{"compound": "SrSnF6", "space_group": "R-3m", "method": "PET-MAD-S 1.6 (machine-learned potential)", "unit cell volume (hexagonal axes) [Å³]": 330.3, "number of atoms in the cell": 24}
{"compound": "Y4GeSi3", "space_group": "Pmm2, orthorhombic", "method": "r²SCAN", "conventional cell volume [Å³]": 175.8, "number of formula units Z": 1, "volume per atom [Å³]": 21.97}
{"compound": "phenacite-type zinc germanate", "method": "revPBE+D3", "volume of the conventional unit cell (hexagonal axes, 126 atoms) [Å³]": 1720}
{"compound": "Co3Ni3PdZn", "space_group": "P4mm, tetragonal", "method": "PBEsol", "unit cell volume [Å³]": 90.13, "number of atoms in the cell": 8}
{"compound": "TmPd2Si", "space_group": "Pnma, orthorhombic", "method": "r²SCAN", "volume of the conventional unit cell (Z = 4) [Å³]": 272.6}
{"compound": "AgPN2", "space_group": "I-42d, tetragonal", "method": "HSE06", "conventional cell volume [Å³]": 176.0, "number of atoms in the cell": 16, "volume per atom [Å³]": 11.00}
{"compound": "In2GaAlS6", "space_group": "P-6m2, hexagonal", "method": "SevenNet-l3i5 (machine-learned potential)", "unit cell volume [Å³]": 215.2, "number of formula units Z": 1, "volume per atom [Å³]": 21.52}
{"compound": "CaAg6Sb2", "space_group": "P4/mmm, tetragonal", "method": "MACE-MPA-0 (machine-learned potential)", "volume of the conventional unit cell [Å³]": 199.4, "number of formula units Z": 1}